We ran r2SCAN+rVV10 on Cu3Se2O6F2 (C2/m) and found that its mean on site force constant (Cu) is 227 N/m, its mean on site force constant (Se) is 491 N/m, its mean on site force constant (O) is 250 N/m and its mean on site force constant (F) is 85 N/m. We ran DFT (r2SCAN) on AlY3O6 (Cmc21) and found that its mean on site force constant (Y) is 244 N/m, its mean on site force constant (Al) is 442 N/m and its mean on site force constant (O) is 202 N/m. When Rb2Ni(H2P2O7)2·2H2O (P-1) is calculated with r2SCAN+U, the mean on site force constant (Rb) is 31 N/m, the mean on site force constant (Ni) is 205 N/m, the mean on site force constant (H) is 220 N/m, the mean on site force constant (P) is 1044 N/m and the mean on site force constant (O) is 415 N/m. When PdIn6Ga2O8 (Fm-3m) is calculated with DFT (r2SCAN), the mean on site force constant (Pd) is 314 N/m, the mean on site force constant (In) is 179 N/m, the mean on site force constant (Ga) is 294 N/m and the mean on site force constant (O) is 171 N/m. When NiZnF4 (Cmmm) is calculated with r2SCAN+U, the mean on site force constant (Zn) is 178 N/m, the mean on site force constant (Ni) is 232 N/m and the mean on site force constant (F) is 122 N/m.